DFT results

## Cs₄TlBr₅ in I4
HSE06 results
computed minimum direct band gap: 4.77 eV
computed energy gap including spin-orbit interaction: 4.37 eV
computed spin-orbit-corrected direct band-gap energy: 4.37 eV

## ordered In₀.₂₅Al₀.₇₅N in Pmn2₁
r2SCAN+rVV10 results
calculated density: 4.56 g/cc
cohesive energy: 5.41 eV/atom

## Ba2Nb2O7 in Cmc21
r2SCAN results
vib. free energy (50 K): 59 meV/atom
vib. free energy (100 K): 57 meV/atom
vib. free energy (200 K): 45 meV/atom
vib. free energy (298 K): 25 meV/atom
vib. free energy (600 K): -75 meV/atom
vib. free energy (1000 K): -262 meV/atom

## chalcopyrite silver gallium sulfide in I-42d, (100) biaxial strain, ε = +2.4%
r2SCAN results
strong optical absorption onset E_onset at 10 μm⁻¹: 2.875 eV
optical reflectance for 589 nm light: 22.05 %
RI at 589 nm: 2.761
k at 589 nm: 0.151
RI at 193 nm: 2.457
k at 193 nm: 1.554
lab value: unstrained AgGaS2 (chalcopyrite, I-42d): refractive index 2.32

## La₂MnO₅ in P2₁/c
r2SCAN+U results
E(VB) − E(VB−1) in the spin channel of the valence-band maximum: 0.01 eV

## ullmannite-type PdSbS
derived from r2SCAN and from the RPA on formation and cohesion (on r2SCAN's orbitals) results
abs(ΔEf(RPA) − ΔEf(DFT)): 0.017 eV/atom

## Ca₂MgNpN₄ in I4/mmm
r2SCAN results
rms displacement of Ca along c at 298 K: 0.070 Å
r.m.s. amplitude of thermal vibration of Ca transverse to the c-axis at T = 298 K: 0.065 Å
rms displacement of Mg along c at 298 K: 0.148 Å
r.m.s. amplitude of thermal vibration of Mg transverse to the c-axis at T = 298 K: 0.088 Å
rms displacement of Np along c at 298 K: 0.056 Å
r.m.s. amplitude of thermal vibration of Np transverse to the c-axis at T = 298 K: 0.053 Å

## Ba₈RhPtAu₂ (010) surface in P2/m, terminated by a half layer of Ba₂Rh over Ba₂Au
r2SCAN results
surface energy: 0.50 J/m²

## Ba₄ErRu₃O₁₂ (31-1) surface in Cm, terminated by a half layer of O over Ba₄ErRu₃O₄
r2SCAN results
remark: 4f levels left out
mean in-plane tensile surface stress: -0.4 N/m

## manganese aluminum germanide (MnAlGe) in I4mm
PBEsol results
heat of formation: -0.25 eV/atom

## KUPuBr6 in P-31c
r2SCAN+U results
Bader volume averaged over K sites: 23.4 Å³
Bader volume averaged over U sites: 23.3 Å³
Bader volume averaged over Pu sites: 25.1 Å³
Bader volume averaged over Br sites: 45.1 Å³

## BaVTeO₆ in P-31c
r2SCAN results
second-order elastic constant C11: 219 GPa
second-order elastic constant C12: 110 GPa
second-order elastic constant C13: 49.7 GPa
second-order elastic constant C33: 107 GPa
second-order elastic constant C44: 33.1 GPa
second-order elastic constant C15: 18.3 GPa

## Y3Ag2Al7 in R-3m
r2SCAN results
Tc with μ* = 0.10: 0.00 K
Tc with μ* = 0.16: 0.00 K

## aluminum selenide (Al₂Se₃) in Cc, O incorporated on the Se sublattice, 4a site at (0.14, 0.42, 0.36)
r2SCAN+rVV10 with HSE06 band edges results
remark: further charges may be stable
(0/1+) level relative to the valence band maximum: 0.12 eV
(0/1+) level's depth below the conduction band minimum: 2.85 eV
(2−/0) level relative to the valence band maximum: 2.92 eV
(2−/0) level's depth below the conduction band minimum: 0.05 eV

## TaMo₆Cr in Cm
r2SCAN+rVV10 results
remark: doubtful: it includes the strain energy of another functional's geometry
heat of formation: 0.02 eV/atom

## BaPt2Au4 in I4/mmm
r2SCAN results
worst-axis resistivity scaling figure of merit ρ0 × λ: 34.8 ×10⁻¹⁶ Ω m²

## MnFe₃Al₄ (104) surface in P4/mmm
r2SCAN results
surface energy: 1.60 J/m²

## AlRuO4 in P21/c, at 600 K
r2SCAN results
phonon frequency at which cumulative κ_lat reaches 50% of the total: 113 cm-1
phonon frequency at which cumulative κ_lat reaches 90% of the total: 294 cm-1

## a-W₀.₄Ni₀.₃P₀.₂B₀.₁
r2SCAN results
remark: a learned potential made the glass
harmonic heat capacity at 100 K: 0.132 kJ/(kg K)
harmonic heat capacity at 150 K: 0.174 kJ/(kg K)
harmonic heat capacity at 200 K: 0.198 kJ/(kg K)
harmonic heat capacity at 250 K: 0.214 kJ/(kg K)
harmonic heat capacity at room temperature: 0.224 kJ/(kg K)
harmonic heat capacity at 400 K: 0.235 kJ/(kg K)

## MgO2 in Pa-3
r2SCAN results
electron band mass: 2.02 mₑ

## CoAsO₄ in I4₁md, electrons as charge carriers
r2SCAN+U + SOC results
peak relaxation-time-normalized power factor at room temperature: 19 ×10¹⁰ W/(m K² s)
peak relaxation-time-normalized power factor at 600 K: 46 ×10¹⁰ W/(m K² s)
peak relaxation-time-normalized power factor at 900 K: 58 ×10¹⁰ W/(m K² s)

## YZrCu in P4/nmm
r2SCAN results
4d-projected electron count per Y site in the occupied bands: 2.1
centre of gravity of the occupied Y 4d states with respect to the Fermi energy: -1.33 eV
4d-projected electron count per Zr site in the occupied bands: 3.2
centre of gravity of the occupied Zr 4d states with respect to the Fermi energy: -1.59 eV
3d-projected electron count per Cu site in the occupied bands: 9.6
centre of gravity of the occupied Cu 3d states with respect to the Fermi energy: -3.50 eV

## YAgCr₂O₈ in I-4m2
r2SCAN results
first-order pressure coefficient of the electronic gap: -48.4 meV/GPa
computed dE_g/d ln V: 4.66 eV
computed change in the smallest direct energy gap per unit volumetric strain: 4.66 eV
bulk modulus −V(∂P/∂V): 96.2 GPa

## VP₂O₇ in P2₁, O(1s) photoemission peak
HSE06 results
binding energy relative to the valence band maximum: 528.24 eV

## scandium thiophosphate (ScPS₄) in P2₁/c
r2SCAN+rVV10 results
heat of formation: -1.07 eV/atom

## cubic SrMn₇O₁₂, (001) biaxial strain, ε = -2%
r2SCAN results
spin polarization near the Fermi level: 99.87 %
maximum atom-resolved spin moment: 3.877 μ_B
strain energy: 9.359 meV/atom
avg. in-plane stress (+ = tension): -7.133 GPa

## YAgO₂ in C2/m
PBEsol results
remark: doubtful: it relaxed to a cell whose proportions differ from the given one's by over 8%
average volume per atom: 16.1 Å³ per atom

## ZnAsF₅ in C2/c, interstitial Zn, defect formation energy minimized over growth conditions
r2SCAN with HSE06 band edges results
remark: further charges may be stable; From another starting structure this defect rearranged the whole cell, so a lower form exists, its energies are upper limits, and its levels may be wrong
formation energy E_f of the defect with charge +2 for a Fermi level at the top of the valence band: -4.60 eV
formation energy E_f of the defect with charge +1 for a Fermi level at the top of the valence band: -0.85 eV
formation energy E_f of the defect with charge 0 for a Fermi level at the top of the valence band: 2.56 eV

## Ti₆Mn₃TlCd₂ in Cmmm
PET-OMat-S (machine-learned potential) results
average volume per atom: 16.3 Å³ per atom

## K2Hg3Ge2Se8 in Aea2
TASK results
computed TASK band gap indirectness (E_dir − Eg): 0.42 eV

## a-Ge₃₃Se₆₇
r2SCAN+rVV10 results
remark: a learned potential made the glass
mass density (ρ): 4.08 g/cc

## FeCo₃ in Pmmn, pressure: 7.5 GPa
PBEsol results
computed bandgap: 0.00 eV